When Tl2TeO4 (I4/mmm) is calculated with DFT-PBEsol, the reciprocal of the direction-averaged inverse hole effective mass is 0.843 m_0, the Hill-averaged shear modulus GH is 19.37 GPa, the E_Hill is 52.25 GPa, the C11 is 180.8 GPa and the C12 is 18.91 GPa.
We ran rVV10 on CS2 (R-3m) and found that its reciprocal of the direction-averaged inverse hole effective mass is 0.906 m_0, its C11 is 13.24 GPa, its C12 is 8.84 GPa, its C13 is 1.00 GPa and its C33 is 35.38 GPa.